[r2SCAN] Ba4Ta2O9 (P63/m): mean α_L (1300 K) = 6.7 ppm/°C
[r2SCAN with HSE06 band edges] TiGeO4 (P2_1/c), interstitial O (O_i), under the most favorable growth conditions for the defect (remark: further charges may be stable): E_form (E_F at midgap) = 3.56 eV
[r2SCAN] CaFeRhP2 (I-4m2): shear modulus = 65.2 GPa, modulus of elasticity = 159 GPa, lateral contraction ratio ν = 0.22, crystal density = 5.58 g/cm3, B = 89.2 GPa, Ranganathan–Ostoja-Starzewski anisotropy index = 0.46
[r2SCAN+rVV10] K3TbBi2Te6 (C2/m): m*_h,a = 0.67 m_0, effective mass of holes in the b direction = 0.71 m_0, hole effective mass m_h* normal to the (001) plane = 13 m_0
[r2SCAN] CaAsP (C2): root mean square displacement (RMSD) of Ca along the crystallographic a axis at 298 K = 0.088 angstrom, square root of the b-axis mean-square displacement of Ca at 298 K = 0.106 angstrom, rms displacement of Ca along c at 298 K = 0.117 angstrom, root mean square displacement (RMSD) of As along the crystallographic a axis at 298 K = 0.092 angstrom, square root of the b-axis mean-square displacement of As at 298 K = 0.093 angstrom, rms displacement of As along c at 298 K = 0.093 angstrom
[r2SCAN] KNa2TlF6 (R3): m_h* (ab plane) = 37 m_0, m*_h,∥c = 48 m_0
[r2SCAN] Ca3WN4 (Pnma): ΔE_f = -1.27 eV/atom
[r2SCAN] Al4B3P3As4 (R3m), +1.5% uniaxial strain parallel to [0001]: electron effective mass m* = 0.32 m_0
[r2SCAN] CsAgS (P4/nmm): electron effective mass m* = 0.26 m_0
[r2SCAN] RhPt4 (I4/m), (1 1 0) facet, top layer Pt, then Pt, Pt and Pt: E_vac − E_F = 5.27 eV
[r2SCAN+rVV10] BaGdCuSe3 (Cmcm): bulk elastic modulus = 52 GPa
[r2SCAN] DyIrGe (Pnma) (remark: metallic, and in good metals electrons carry most of the heat): bulk/shear modulus ratio = 2.10, longitudinal sound velocity = 4.35 km/s, transverse acoustic velocity = 2.35 km/s, Debye sound velocity v_D = 2.62 km/s, Debye temperature = 295 K, theoretical minimum κ_L = 0.72 W/m-K
[r2SCAN+rVV10] C4H12Cl2PdS2 (P21/c): average QTAIM charge of Pd = 0.50 e, average QTAIM charge of C = -0.16 e, average QTAIM charge of H = 0.09 e, average QTAIM charge of S = 0.12 e, average QTAIM charge of Cl = -0.55 e
[HSE06] wurtzite gallium(III) nitride, H interstitial defect (H_i): metastable acceptor level (0/−1) above E_v = 2.01 eV, metastable acceptor level (0/−1) below E_c = 1.18 eV
[r2SCAN] hcp metallic lead: NN Pb–Pb separation = 3.51 angstrom
[r2SCAN with spin–orbit coupling] Ca2MnTe3 (Cmcm): magnetocrystalline anisotropy coefficient = 0.18 MJ/m³, magneto-crystalline anisotropy energy E_MCA = 0.20 meV per magnetic atom
[r2SCAN+rVV10 shifted to the HSE06 gap] Hg2SiSe4 (I-4): calculated absorption edge offset above E_g = 0.11 eV, photon energy at which the direct absorption coefficient reaches 10 μm⁻¹ = 2.64 eV, 589 nm absorption coefficient due to k-conserving transitions = 3.8 per μm, ideal solar cell efficiency for a 0.5 μm thick absorber with direct absorption only = 25.3 %
[r2SCAN+U] MgCdCo2F8 (Cmmm): electron effective mass along b = 0.54 m_0, electron effective mass m_e* along the c direction = 0.55 m_0, a-axis electron effective mass = 0.56 m_0
[HSE06] Ag2HgCl2Br2 (C2), shear strain of +1.12% between the [001] and [010] directions: calculated energy gap = 2.55 eV
[r2SCAN] Fe2NiRh (Cmmm): NN Fe–Ni separation = 2.56 angstrom, NN Fe–Rh separation = 2.56 angstrom
[r2SCAN] SrBiF5 (C2/c): ΔE_f = -3.30 eV/atom
[r2SCAN] Ni6GaSn (P4/mmm): density of states at the Fermi level = 0.42 per eV per atom
[r2SCAN+rVV10] Ga2HfBr4Cl2 (C2/m): n(Ga 4s) per atom summed over filled states = 2.0, occupied Ga 4s band center relative to the valence band maximum = -2.65 eV, n(Ga 4p) per atom summed over filled states = 0.8, n(Hf 5d) per atom summed over filled states = 2.5, n(Br 4p) per atom summed over filled states = 5.3, occupied Br 4p band center relative to the valence band maximum = -1.99 eV
[r2SCAN with HSE06 band edges] Ca3InP3 (Pnma), Cr on In's site: donor level (+1/0) above E_v = 0.51 eV, donor level (+1/0) below E_c = 1.17 eV, acceptor level (0/−1) above E_v = 0.82 eV, acceptor level (0/−1) below E_c = 0.85 eV, double acceptor level (−1/−2) above E_v = 1.38 eV, double acceptor level (−1/−2) below E_c = 0.30 eV
[HSE06] CaPt2As (I-42d): N(E) within ~0.2 eV of E_F = 0.238 states/eV per atom
[r2SCAN] Ga (Immm), no spin: calculated energy gap = 0.00 eV [observed: Ga (phase not stated): band gap = 0 eV (a metal, no gap)]
[r2SCAN] ZnGa4As4S (Cm): atomic volume = 22.2 A^3/atom
[SevenNet-l3i5 (machine-learned potential)] Hf2Co (P-3m1), lattice parameters set to Hf2Ru values: lowest optical phonon frequency at Γ (imaginary shown as negative) = -59.17 cm⁻¹
[r2SCAN] Sr3Si2O7 (I4/mmm): ΔE_f = -3.04 eV/atom
[r2SCAN] Mg3Pt2Si2 (Pbcm): resistivity–mean free path product along the worst axis = 43.4 ×10⁻¹⁶ Ω m²
[HSE06] A-type yttrium(III) oxide (P-3m1), vanadium-on-Y substitution: transition level (−1/−3) above E_v = 5.20 eV, transition level (−1/−3) below E_c = 0.55 eV
[r2SCAN] Sc2RhCuGa4 (Amm2), (1 0 2) facet, top layer a half-occupied layer of Sc, then Sc and 2 Ga and, on the other side, top layer a half-occupied layer of Sc, then Ga: avg. surface energy γ_s = 1.58 J/m^2, tensile surface stress averaged over both faces and all in-plane directions = 1.0 N/m